Simulation summary

With r²SCAN, we obtain for ZrRu2Zn in No. 123 an ε″ (interband, 3 eV) of 20 and an ε″ (interband, 5 eV) of 14.